r²SCAN gives SrNiCuP2 (space group I-4m2) an E_f of -0.7 eV per atom.
r2SCAN+rVV10 predicts that BaCsSe4U (space group Cmcm) has a principal EFG component V_zz at the Cs site of -1.61 ×10²¹ V/m², an asymmetry parameter of the electric field gradient at Cs of 0.39, a Cs quadrupolar coupling magnitude of 0.133 MHz, a highest NQR transition frequency for Cs of 0.028 MHz, a principal EFG component V_zz at the Ba site of -4.04 ×10²¹ V/m² and an asymmetry parameter of the electric field gradient at Ba of 0.16.
r²SCAN predicts that AuHfNiRh (space group Pmmm) has a Ni quadrupolar coupling magnitude of 11.2 MHz, a highest NQR transition frequency for Ni of 5.83 MHz, a principal EFG component V_zz at the Rh site of -9.24 ×10²¹ V/m² and an asymmetry parameter of the electric field gradient at Rh of 0.33.
GGA-PBEsol gives the Au3HgNb2V10(0 0 1) surface (space group Pmmm) a surface formation energy of 2.4 J/m^2.
r²SCAN predicts that Ni9Sc2W (space group P4/mmm) has a N(E_F) including spin-orbit coupling of 0.34 per eV per atom and an atomisation energy per atom including spin-orbit effects of 4.99 eV per atom.
HSE predicts that ZrScInAl (space group I4/mmm) has an atomic volume of 21 A^3/atom.
GGA-PBEsol predicts that O6Sc2Sr3 (space group I4/mmm) (+1.2% biaxial strain in the (001) plane) has a lowest zone-center optical phonon frequency (negative if imaginary) of 54.89 1/cm, an average electronic part of the relative permittivity of 4.082, a directionally averaged long-wavelength refractive index of 2.020 and a linear birefringence (e-ray index minus o-ray index) of -0.008.
r²SCAN predicts that Ag2In8Sn3 (space group C2/m) has an Ag 4d orbital occupancy per atom of 9.7, an E_F-referenced center of mass of the occupied Ag 4d partial DOS of -5.49 eV, an In 5s orbital occupancy per atom of 1.3, an E_F-referenced center of mass of the occupied In 5s partial DOS of -4.82 eV, an In 5p orbital occupancy per atom of 1.8 and an E_F-referenced center of mass of the occupied In 5p partial DOS of -3.36 eV.